First-principles data

trigonal Ta3GeSn2 [P3m1] was studied in PET-OMat-S (machine-learned potential), where its volume of the conventional unit cell (Z = 1) equals 139.7 Å³.
monoclinic Ta4CN [C2/m] was studied in DFT-r2SCAN, where its volume of the conventional unit cell (12 atoms) equals 162.8 Å³ and its volume per atom equals 13.57 Å³.
Within r2SCAN+SOC, monoclinic La4Y2Ge3Se3 [C2/m] is found to have a volume of the conventional unit cell (Z = 2) of 683.9 Å³ and a volume per atom of 28.50 Å³.
monoclinic Cr2W2O9 [P2_1/c] was studied in DFT-r2SCAN, where its volume of the conventional unit cell equals 295.6 Å³ and its number of formula units Z equals 2.
hexagonal ScBN2 [P-6m2] was studied in DFT (LDA) (remark: doubtful: it relaxed to a cell whose proportions differ from the given one's by over 8%), where its volume of the conventional unit cell equals 50.92 Å³ and its number of atoms in the cell equals 4.
Within DFT-PBEsol, ZnGeS2 [R-3m] is found to have a volume of the conventional unit cell (hexagonal axes, Z = 3) of 209.5 Å³ and a volume per atom of 17.46 Å³.
B2 ScAg [Pm-3m] was studied in DFT-PBEsol, where its volume of the conventional unit cell equals 38.70 Å³ and its number of formula units Z equals 1.
L12 Pt3In was studied in DFT (LDA), where its volume of the conventional unit cell (4 atoms) equals 62.32 Å³.
tetragonal TiWRu3CoNi2 [P-4m2] was studied in DFT-PBEsol, where its volume of the conventional unit cell (Z = 1) equals 100.8 Å³ and its volume per atom equals 12.60 Å³.
Li4Co3Ti3Sn2O16 [Cm] was studied in r2SCAN+U, where its volume of the conventional unit cell equals 568.4 Å³ and its number of formula units Z equals 2.
Within DFT-r2SCAN, orthorhombic Tm2TeS2 [Immm] is found to have a volume of the conventional unit cell (Z = 2) of 240.3 Å³.
Within DFT-HSE06, trigonal BaIrSiO6 [P312] is found to have a volume of the conventional unit cell (9 atoms) of 123.7 Å³.
Within DFT-r2SCAN, monoclinic Sc6As5Se [C2/m] is found to have a volume of the conventional unit cell (24 atoms) of 491.6 Å³.
Zr4AuGaN2 [P-6m2] was studied in MACE-MPA-0 (machine-learned potential), where its volume of the conventional unit cell (Z = 1) equals 131.5 Å³ and its volume per atom equals 16.43 Å³.
TlCl [Pm-3m] was studied in PET-MAD-S 1.6 (machine-learned potential), where its volume of the conventional unit cell (Z = 1) equals 56.60 Å³ and its volume per atom equals 28.30 Å³.
Within MS0, triclinic Cu2Al2Se2TeS [P1] is found to have a volume of the conventional unit cell (8 atoms) of 175.7 Å³.
Within DFT-r2SCAN, hexagonal DyCo3NiC [P6/mmm] is found to have a volume of the conventional unit cell of 140.8 Å³, a number of formula units Z of 2 and a volume per atom of 11.73 Å³.
Within PET-MAD-S 1.6 (machine-learned potential), monoclinic Ga2O3 is found to have a volume of the conventional unit cell of 210.1 Å³ and a number of formula units Z of 4.
trigonal In2SbAs [P3m1] was studied in DFT-r2SCAN, where its volume of the conventional unit cell (4 atoms) equals 127.3 Å³.
SrScRhS4 [Pnma] was studied in DFT-r2SCAN, where its volume of the conventional unit cell equals 558.3 Å³ and its number of formula units Z equals 4.
Within r2SCAN+rVV10, hexagonal Mn3CoSb5 [P6_3/mmc] is found to have a volume of the conventional unit cell of 759.2 Å³, a number of formula units Z of 4 and a volume per atom of 21.09 Å³.
orthorhombic SiC [Cmc2_1] was studied in DFT-r2SCAN, where its volume of the conventional unit cell (Z = 28) equals 584.6 Å³.
Ca3Al3NbSi2O14 [P321] was studied in DFT-r2SCAN, where its volume of the conventional unit cell equals 273.0 Å³ and its number of formula units Z equals 1.
rhombohedral AgCo [R-3m] was studied in MACE-MPA-0 (machine-learned potential), where its volume of the conventional unit cell (hexagonal axes, 6 atoms) equals 87.85 Å³.